When Cu2PbCl6 [R3] is calculated with HSE06+D3(BJ) (remark: doubtful), the computed energy gap is 0.88 eV.
When hexagonal HfTi2 [P-62m] is calculated with r2SCAN, the average Bader charge of Hf is -0.52 e.
When orthorhombic Mg2Pd2In [Immm] is calculated with r2SCAN, the spectral extent of optical hyperbolicity is 0.00 eV and the interband ε_2 averaged over 800–2500 nm is 26.
We ran r2SCAN+rVV10 on the Ag2SeO4 (011)/CuInSe2 (110) interface and found that its work of separation W_sep is 0.849 J/m2, its minimum distance across the interface d_min is 2.21 angstrom and its interfacial dipole is 0.179 eV.
We ran MS-PBEl on the (10-11) surface of rhombohedral Ag3Ga2 [R-3] (film thickness 12.0 Å) (remark: doubtful) and found that its near-Fermi-level density of states (DOS, window half-width ≈ 0.2 eV) is 0.297 states/eV per atom.
When orthorhombic Th2Ru2Tl [Cmmm] is calculated with r2SCAN, the electric field gradient V_zz at Th is -16.7 ×10²¹ V/m², the quadrupole asymmetry parameter for thorium is 0.49, the magnitude of the Th quadrupole coupling constant is 1253 MHz, the highest zero-field quadrupole resonance frequency of the Th nuclei is 360 MHz, the electric field gradient V_zz at Ru is -13.1 ×10²¹ V/m² and the quadrupole asymmetry parameter for ruthenium is 0.24.
When the Ba4Sb2O (001)/Cu2ZnSnS4 (100) interface is calculated with r2SCAN+rVV10, the work of separation W_sep is 1.05 J/m2, the minimum distance across the interface d_min is 2.52 angstrom and the interfacial dipole is -1.72 eV.
When YAuZn4 [Cmcm] is calculated with r2SCAN, the density of electronic states at ε_F is 0.49 per eV per atom.